Computed values

According to r²SCAN, tetragonal Mg2WFe (P4/nmm) has a volume of the conventional unit cell of 1455 Å³ and a number of formula units Z of 20.
At the PBE+U level, tetragonal FeSbO3 (P4mm) shows a unit-cell volume of 66.85 Å³, a number of atoms in the cell of 5 and a volume per atom of 13.37 Å³.
At the r2SCAN+U+rVV10 level, monoclinic RbLiCrCl6 (C2) shows a cell volume V of 487.4 Å³ and a number of atoms in the cell of 18.
At the r²SCAN level, monoclinic SrFe2O4 (Cc) shows a unit cell volume of 410.8 Å³ and a number of atoms in the cell of 28.
According to r²SCAN, tetragonal Pb3GeTe8 (P422) has a volume of the conventional unit cell (12 atoms) of 389.7 Å³.
According to HSE06+D3, orthorhombic iodine has a unit cell volume of 364.9 Å³ and a number of atoms in the cell of 8.
At the SevenNet-l3i5 (machine-learned potential) level, TaNb2 (Cmmm) shows a unit cell volume of 219.8 Å³ and a number of formula units Z of 4.
According to SevenNet-l3i5 (machine-learned potential), Pb4GeS2Se3 (R-3m) has a cell volume (hexagonal axes, Z = 3) of 822.3 Å³.
At the HSEsol level, hexagonal RbScTe2 (P6_3/mmc) shows a volume of the conventional unit cell (Z = 2) of 263.3 Å³.
According to PBE+D3(BJ), WMoS3Se (P3m1) has a cell volume V of 107.5 Å³ and a number of formula units Z of 1.
According to PBE, cubic Ag3Au (Fm-3m) has a cell volume (Z = 4) of 287.3 Å³.
At the LDA level, cubic CsO4Br (F-43m) shows a conventional cell volume of 461.7 Å³ and a number of formula units Z of 4.
At the MACE-MPA-0 (machine-learned potential) level, ScAg3As2O8 (C2/m) shows a volume of the conventional unit cell of 396.9 Å³ and a number of atoms in the cell of 28.
According to vdW-DF-cx, trigonal Ti3MoSi2 (P-3m1) has a unit cell volume (6 atoms) of 87.56 Å³.
According to PET-OMat-S+D3(BJ) (machine-learned potential), tetragonal As2S2Se (I4_1md) (remark: doubtful: it relaxed to a cell whose proportions differ from the given one's by over 8%) has a unit cell volume of 495.8 Å³ and a number of formula units Z of 4.
According to r²SCAN, orthorhombic GaO (gallium monoxide) (Pbca) has a unit cell volume (16 atoms) of 230.4 Å³.
According to PBEsol, cubic TiMoAl (F-43m) has a volume of the unit cell of 220.5 Å³ and a number of atoms in the cell of 12.
According to r²SCAN, monoclinic Hf2Nb4C3 (C2/m) has a volume of the unit cell (Z = 2) of 265.2 Å³.
According to PET-OMAD-S (machine-learned potential), 2H-germanium carbide has a volume of the conventional unit cell (4 atoms) of 47.58 Å³ and a volume per atom of 11.89 Å³.
At the SevenNet-l3i5 (machine-learned potential) level, trigonal BaSr2Zr3O9 (P-3m1) shows a unit cell volume of 225.0 Å³ and a number of formula units Z of 1.
At the r²SCAN level, cubic Nb3Ru (Pm-3n) shows a cell volume V of 135.8 Å³, a number of atoms in the cell of 8 and a volume per atom of 16.97 Å³.
According to PBEsol, rhombohedral Cs2SrBe2F8 (R-3m) has a unit cell volume (hexagonal axes) of 616.5 Å³ and a number of atoms in the cell of 39.
According to r²SCAN, triclinic NiB8 (P-1) has a unit-cell volume of 552.2 Å³ and a number of formula units Z of 8.
At the PBEsol level, tetragonal La4Pt3O8 (I4/mmm) shows a unit cell volume (Z = 2) of 436.0 Å³ and a volume per atom of 14.53 Å³.
According to PET-OMAD-S (machine-learned potential), tetragonal Sc3AgGa2 (P4/mmm) has a unit cell volume (Z = 1) of 111.4 Å³.
At the r2SCAN+rVV10 level, monoclinic ZnFeAuSe3 (P2_1) shows a volume of the conventional unit cell of 2169 Å³ and a number of atoms in the cell of 96.
According to r2SCAN+rVV10, rhombohedral Ti2Se3 (R-3m) has a unit cell volume (hexagonal axes, Z = 3) of 307.7 Å³.
According to r2SCAN+rVV10, tetragonal NaSiB5 (P4mm) has a cell volume V (7 atoms) of 84.70 Å³.
At the PBEsol level, tetragonal LiCuO (I4/mmm) shows a unit cell volume (24 atoms) of 266.2 Å³.
At the SevenNet-0 (machine-learned potential) level, cubic Fe3Se4 (triiron tetraselenide) (Fd-3m) (remark: not the ground state) shows a unit cell volume (56 atoms) of 1027 Å³.
At the r²SCAN level, rhombohedral ZnHfF6 (R-3) shows a volume of the unit cell (hexagonal axes) of 347.7 Å³ and a number of formula units Z of 3.
At the GFN1-xTB (tight binding) level, monoclinic ZrSe2 (zirconium diselenide) (P2_1/c) shows a unit cell volume (Z = 4) of 279.3 Å³.